Computed values

Calculations on SnPb₂GeTe₄ in No. 123 with r2SCAN+rVV10 yield a density of 7.29 g/cm³, an energy above competing phases of 56 meV/atom, a cohesive energy of 3.24 eV/atom and a states at Fermi level of 0.01 per eV per atom.

With r2SCAN meta-GGA, we obtain for HfSiC2 in R3m a density of 7.309 g/cm³, a mean distance to the nearest neighbour of 1.965 Å, a lattice constant a of 3.299 Å, a lattice constant c of 16.68 Å and a mean distance from the Hf site to its 4 nearest neighbours of 2.126 Å.

With r2SCAN meta-GGA, we obtain for PbBa₂TeO₆ in No. 148 a density of 7.21 g/cm³, an energy above competing phases of -17 meV/atom and a cohesive energy of 4.73 eV/atom.

Calculations on MgPt2Ga in I4/mmm with r2SCAN meta-GGA yield a density of 13.46 g/cm³, a cohesive energy of 4.78 eV/atom and a states at Fermi level of 0.20 per eV per atom.

Calculations on FeSi-type TcSi with r2SCAN meta-GGA yield a density of 7.84 g/cm³, a cohesive energy of 5.99 eV/atom and a states at Fermi level of 0.68 per eV per atom. In experiments on TcSi (P213), the density is 7.848 g/cm³ (X-ray).

With r2SCAN+rVV10, we obtain for KI₅O₁₃ in No. 5 a density of 4.94 g/cm³ and an energy above competing phases of 37 meV/atom.

Calculations on RhLaH₆ in No. 216 with r2SCAN meta-GGA yield a density of 4.43 g/cm³ and a cohesive energy of 3.43 eV/atom.

Calculations on GaNi₇ in No. 225 with DFT (PBE) yield a density of 8.92 g/cm³, an energy above competing phases of 10 meV/atom, a cohesive energy of 4.62 eV/atom and a states at Fermi level of 1.39 per eV per atom.

Calculations on Re₃S₂Br₅ in No. 82 with DFT (PBE) yield a density of 4.42 g/cm³, an energy above competing phases of 4 meV/atom and a cohesive energy of 4.12 eV/atom.

With r2SCAN meta-GGA, we obtain for HfPt2B in P6222 a density of 15.88 g/cm³, a cohesive energy of 6.78 eV/atom and a states at Fermi level of 0.47 per eV per atom.

Calculations on Ga₃Sc in No. 59 with r2SCAN meta-GGA yield a density of 6.09 g/cm³, an energy above competing phases of 100 meV/atom, a cohesive energy of 3.55 eV/atom and a states at Fermi level of 0.38 per eV per atom.

Calculations on InNaSe₂ in No. 166 with r2SCAN meta-GGA yield a density of 5.10 g/cm³, an energy above competing phases of -45 meV/atom and a cohesive energy of 3.14 eV/atom.

Calculations on LaSrLiSe₃ in No. 44 with r2SCAN+rVV10 yield a density of 4.67 g/cm³, an energy above competing phases of 58 meV/atom and a cohesive energy of 4.73 eV/atom.

With r2SCAN meta-GGA, we obtain for Be₃Cu in No. 194 a density of 4.27 g/cm³, an energy above competing phases of 53 meV/atom, a cohesive energy of 3.89 eV/atom and a states at Fermi level of 0.20 per eV per atom.

With r2SCAN+rVV10, we obtain for RbAs4O6I in P6/mmm a density of 4.53 g/cm³, an energy above competing phases of -47 meV/atom and a cohesive energy of 4.05 eV/atom.

Calculations on MnNiO₃ in No. 65 with r2SCAN+U yield a density of 5.62 g/cm³ and an energy above competing phases of 132 meV/atom.